## monoclinic ordered Al0.5Ga0.5Se (Cm)
HSE06+D3 results
mean distance from the Se site to its 3 nearest neighbours: 2.454 Å